* Cr3WTi2C6 in C2/m, No. 12, -1.5% uniaxial deformation along [010]: PBEsol+DMFT Sommerfeld coefficient γ 42.10 mJ/(mol K²)